Calculated properties

compound  symmetry  theory  result
InAgRb2Cl6 double perovskite  -  r2SCAN+rVV10  nearest neighbours (In–Cl) 2.51 Å; nearest neighbours (Ag–Cl) 2.65 Å; nearest neighbours (Rb–Cl) 3.65 Å
ZnAu6Pd  No. 139  DFT (r2SCAN)  nearest neighbours (Au–Zn) 2.82 Å; nearest neighbours (Pd–Au) 2.82 Å; nearest neighbours (Au–Au) 2.84 Å